{"formula": "AgRhS2", "sg": "R-3m", "xc": "SOGGA", "lowest optical phonon at the zone centre (negative if imaginary) [cm⁻¹]": 67.45}
{"formula": "As1 Ge1 La2 Ni2", "sg": "P6̄m2, No. 187", "xc": "r2SCAN meta-GGA", "bulk modulus [GPa]": 98}
{"formula": "Cr1 Ge3 Pt4 Y2", "sg": "P4̄m2, No. 115", "xc": "r2SCAN meta-GGA", "volume [Å³/atom]": 18}
{"formula": "Cu1 Ge1 Zr4", "sg": "I422, No. 97", "xc": "r2SCAN meta-GGA", "interband ε2 (3 eV)": 12, "interband ε2 (5 eV)": 8.6}
{"formula": "Ga1 Hf1 Zn1", "sg": "P6̄m2, No. 187", "xc": "r2SCAN meta-GGA", "absorption of a small sphere in water (400 to 700 nm) [μm²/μm³]": 12, "absorption of a small sphere in water (700 to 1350 nm) [μm²/μm³]": 4.9}
{"formula": "Au1 O1 Sc1", "sg": "P4/nmm, No. 129", "xc": "r2SCAN+rVV10", "net magnetic moment [μB/atom]": 0.0}
{"formula": "Ba1 F8 W1", "sg": "Pmmn, No. 59", "xc": "r2SCAN meta-GGA", "volume [Å³/atom]": 13}
{"formula": "MnRhPt6", "sg": "P4/mmm", "xc": "r2SCAN meta-GGA", "log moment slope with log volume": 0.85, "hydrostatic bulk modulus [GPa]": 242}
{"formula": "Ag1 Ca2 Ni2", "sg": "Immm, No. 71", "xc": "r2SCAN meta-GGA", "elastic constant (C11) [GPa]": 120, "elastic constant (C12) [GPa]": 75.6, "elastic constant (C13) [GPa]": 35.8, "elastic constant (C22) [GPa]": 92.9, "elastic constant (C23) [GPa]": 44.1, "elastic constant (C33) [GPa]": 94.9}
{"formula": "LaMg4Cu", "sg": "P-62m", "xc": "r2SCAN meta-GGA", "reflectance (450 nm) [%]": 57, "reflectance (550 nm) [%]": 67, "reflectance (633 nm) [%]": 67, "reflectance (650 nm) [%]": 68}
{"formula": "Cu1 Ga1 Si2 Sr1", "sg": "I4̄m2, No. 119", "xc": "r2SCAN meta-GGA", "field gradient Vzz (Sr) [×10²¹ V/m²]": 1.95, "field gradient's asymmetry (Sr)": 0.00, "quadrupole coupling size (Sr) [MHz]": 14.4, "highest NQR line (Sr) [MHz]": 2.39, "field gradient Vzz (Cu) [×10²¹ V/m²]": -2.43, "field gradient's asymmetry (Cu)": 0.00}
{"formula": "TaN(101̄1) (P6̄2m) deposited on orthorhombic Na₂PtO₂(011)", "xc": "r2SCAN+rVV10", "shortest distance across [Å]": 2.13, "interface dipole [eV]": 3.33}
{"formula": "langasite-type Sr₃Al₃NbSi₂O₁₄", "xc": "r2SCAN meta-GGA", "bulk modulus [GPa]": 107}
{"formula": "PuOF", "sg": "P4/nmm", "xc": "r2SCAN+U", "energy above hull [meV/atom]": 0.0, "density [g/cm³]": 10.18, "expt.": "PuOF (fcc, Fm-3m): density = 9.76 g/cm³"}
{"formula": "F1 H2 Na3", "sg": "P3̄m1, No. 164", "xc": "r2SCAN+D3(BJ)+SOC", "computed smallest direct gap [eV]": 5.480}
{"formula": "Ag3 Cs1 S2", "sg": "C2/m, No. 12", "xc": "r2SCAN+SOC", "remark": "The undoped crystal's own electrons and holes change the coefficient by 10 μV/K or more up to 10¹⁸ per cm³ at 600 K and up to 10¹⁹ at 900 K, and the second set's often at heavier doping and lower temperature too. Those values, of which some even have their sign reversed, hang on the gap, and on giving electrons and holes the same relaxation time. r2SCAN usually makes a gap too narrow. HSE06 gives these bands a gap of 1.31 eV", "undoped carriers of each sign (600 K) [per cm³]": 4.6e+16, "undoped carriers of each sign (900 K) [per cm³]": 9.5e+17}